Q: What does Meep, on r2SCAN give for Bi₂Te (P3̄m1) (gap: HSE06, wavelength: 193, period: 100, width: 30, height: 150)?
A: The wire grid polarizer contrast ratio at 193 nm is 13.7 dB and the optical transmission through the wire-grid polarizer (WGP) at 193 nm is 25 %.